Simulation summary

According to r2SCAN+rVV10, Cu1 Th2 (#140) has a volume of the unit cell of 300.4 Å³, a number of formula units Z of 4 and a volume per atom of 25.03 Å³.
At the rev-vdW-DF2 level, orthorhombic Sb₂Se₃ (#62) shows a volume of the unit cell (20 atoms) of 552.0 Å³ and a volume per atom of 27.60 Å³.
According to vdW-DF2, Al2 Nb5 Ti1 (#115) has a volume of the unit cell of 146.0 Å³ and a number of atoms in the cell of 8.
According to MS-PBEl, As1 Sc2 (#189) has a volume of the unit cell of 183.0 Å³, a number of atoms in the cell of 9 and a volume per atom of 20.33 Å³.
According to HSE06, Mg4 Nb2 O9 (#176) has a volume of the unit cell (30 atoms) of 330.6 Å³.
According to LDA, WPdSi (Cm) has a volume of the unit cell (Z = 8) of 336.6 Å³ and a volume per atom of 14.02 Å³.
At the r2SCAN level, Bi1 Np1 O8 Sc2 (#65) shows a volume of the unit cell (Z = 2) of 319.7 Å³.
According to r2SCAN, F6 Sr1 Ti1 (#148) has a volume of the unit cell (hexagonal axes) of 440.9 Å³ and a number of atoms in the cell of 24.
According to PBEsol, S8 Sn1 V1 W1 Zr1 (#2) has a volume of the unit cell of 248.1 Å³ and a number of formula units Z of 1.
According to vdW-DF-cx, ordered TeI₀.₅Cl₀.₅ (#160) has a volume of the unit cell (hexagonal axes) of 387.4 Å³, a number of atoms in the cell of 12 and a volume per atom of 32.28 Å³.
According to PBEsol, ordered Hf₀.₂₅Ti₀.₇₅Si (#47) has a volume of the unit cell (8 atoms) of 118.9 Å³.
At the PET-OMat-S+D3(BJ) (machine-learned potential) level, InSiTe3 (P-31m) shows a volume of the unit cell (10 atoms) of 305.9 Å³.
According to MACE-MPA-0 (machine-learned potential), Pb1 Se2 Sn1 (#166) has a volume of the unit cell (hexagonal axes) of 347.5 Å³ and a number of atoms in the cell of 12.
According to r2SCANh, Cs9In5Si7O26 (P1) has a volume of the unit cell (Z = 1) of 795.7 Å³.
At the r2SCAN+U level, F6 K1 Rb2 V1 (#225) shows a volume of the unit cell (Z = 4) of 699.2 Å³.
At the r2SCAN level, Ac1 Ga1 O6 Sr1 Ti1 (#216) shows a volume of the unit cell of 483.6 Å³ and a number of atoms in the cell of 40.
At the SevenNet-0 (machine-learned potential) level, Ag1 In1 Sc2 (#225) shows a volume of the unit cell (Z = 4) of 348.2 Å³ and a volume per atom of 21.76 Å³.
According to r2SCAN, Ge4 Sc1 Ti6 (#166) has a volume of the unit cell (hexagonal axes, Z = 3) of 559.0 Å³.
At the r2SCAN level, Ga2 O9 Pr4 (#14) shows a volume of the unit cell (Z = 4) of 959.4 Å³ and a volume per atom of 15.99 Å³.
According to r2SCAN, B2 CoSi has a volume of the unit cell (Z = 1) of 21.07 Å³.
At the PBE+U level, Cr1 Mn4 O7 Sr1 (#36) shows a volume of the unit cell (Z = 4) of 699.9 Å³.
At the MACE-MPA-0 (machine-learned potential) level, CrWSb2 (P-3m1) (remark: doubtful: it relaxed to a cell whose proportions differ from the given one's by over 8%) shows a volume of the unit cell of 81.91 Å³, a number of atoms in the cell of 4 and a volume per atom of 20.48 Å³.
According to r2SCAN+rVV10, C₁₅H₁₄InNOS (#2) has a volume of the unit cell (66 atoms) of 664.0 Å³ and a volume per atom of 10.06 Å³.
According to r2SCANh, In16 O32 Pd1 Zn7 (#215) has a volume of the unit cell of 712.3 Å³, a number of atoms in the cell of 56 and a volume per atom of 12.72 Å³.
According to LDA, ordered Sn₀.₅Si₁.₅GeC (#6) has a volume of the unit cell of 120.6 Å³ and a number of atoms in the cell of 8.
According to TPSSh, Be1 Hg3 S4 (#215) has a volume of the unit cell of 183.3 Å³ and a number of atoms in the cell of 8.
According to r2SCAN, Bi2 O2 Sr5 (#123) has a volume of the unit cell (Z = 1) of 260.6 Å³.
According to PET-MAD-S 1.6 (machine-learned potential), kesterite-type Ag₂ZnGeS₄ has a volume of the unit cell (Z = 2) of 343.8 Å³.
At the r2SCAN+rVV10 level, Br6 Er1 Ge1 Tl1 (#149) shows a volume of the unit cell (9 atoms) of 309.1 Å³.
According to HSEsol, LaYCl3 (C2/m) has a volume of the unit cell (20 atoms) of 559.4 Å³.
At the r2SCAN+U level, Cr2 Ni1 O6 (#136) shows a volume of the unit cell (18 atoms) of 168.5 Å³.
According to MACE-MPA-0 (machine-learned potential), Ag1 Bi1 Br6 Li2 (#146) has a volume of the unit cell (hexagonal axes) of 872.4 Å³ and a number of atoms in the cell of 30.